{"formula": "Ba4SrTe5", "sg": "I4/mmm", "xc": "HSE06", "theoretical minimum direct band gap [eV]": 2.33, "theoretical E_gap with SO coupling [eV]": 1.99, "theoretical SOC-corrected minimum direct gap [eV]": 2.03}
{"formula": "Cr2NiTe4", "sg": "Fd-3m", "xc": "r2SCAN", "net magnetization [T]": 0.34, "spin polarisation P(EF) [%]": 51}
{"formula": "BaBiO6Sb", "sg": "P-31c", "case": "Nd-for-Bi substitution", "xc": "r2SCAN with HSE06 band edges", "E_ZPL (electron capture, initial charge -1) [eV]": 0.99, "Franck–Condon shift for electron capture at charge -1 [eV]": 0.91, "mean phonon energy Eph for capture of an electron by the -1 charge state [meV]": 47, "lower bound on the Huang–Rhys factor S for electron capture in charge state -1": 19.4, "configuration-coordinate crossing-point barrier for electron capture by the -1 charge state [eV]": 0.00}
{"formula": "RuZn11Zr", "sg": "C2/m", "xc": "r2SCAN", "optical absorption per unit volume of a small spherical particle in water between 400 and 700 nm [μm²/μm³]": 13, "optical absorption per unit volume of a small spherical particle in water between 700 and 1350 nm [μm²/μm³]": 4.8}
{"formula": "AlF4Rb", "sg": "I4/mcm", "xc": "r2SCAN", "energy above the convex hull [meV/atom]": 6, "cohesive energy Ec [eV atom⁻¹]": 4.96, "density [g/cm3]": 3.66}
{"formula": "N3ScW", "sg": "P2_1/m", "case": "C-for-N substitution, Wyck. 2e, frac. coords [0.63, 0.25, 0.11]", "xc": "r2SCAN with HSE06 band edges", "remark": "further charges may be stable", "E_CBM - E(2+/3+) [eV]": 2.25, "E(0/2+) - E_VBM [eV]": 0.70, "E_CBM - E(0/2+) [eV]": 1.89, "E(-/0) - E_VBM [eV]": 0.99, "E_CBM - E(-/0) [eV]": 1.59}
{"formula": "CuPt-ordered AlAs2Ga", "xc": "r2SCAN", "dν/dP of the highest-wavenumber mode [cm-1/GPa]": 5.8, "mode gamma of the highest-energy phonon": 1.17, "minimum mode Grüneisen parameter γ_min (ω ≥ 50 cm-1)": -1.1, "bulk modulus B [GPa]": 74}
{"formula": "Hf4Mn3Ru", "sg": "P4/mmm", "xc": "r2SCAN", "total spin magnetic moment with spin-orbit coupling [μB per formula unit]": 2.81}
{"formula": "ZnPdF6", "sg": "R-3", "case": "Pd on Zn's site", "xc": "HSE06", "remark": "further charges may be stable", "E(+/2+) - E_VBM [eV]": 0.50, "E_CBM - E(+/2+) [eV]": 3.37, "E(0/+) - E_VBM [eV]": 1.72, "E_CBM - E(0/+) [eV]": 2.14}
{"formula": "C14H12N4O4", "sg": "P-1", "xc": "r2SCAN+rVV10", "energy above the convex hull [meV/atom]": 306, "cohesive energy Ec [eV atom⁻¹]": 5.07, "density [g/cm3]": 1.53}
{"formula": "Ba2Mg3Zn2", "sg": "C2/m", "xc": "r2SCAN", "cohesive energy Ec [eV atom⁻¹]": 1.86, "density [g/cm3]": 3.82}
{"formula": "GeO6RhSb", "sg": "P-31c", "xc": "r2SCAN", "energy above the convex hull [meV/atom]": 93, "cohesive energy Ec [eV atom⁻¹]": 4.59, "density [g/cm3]": 6.95, "ΔEf with SOC [eV atom⁻¹]": -1.380}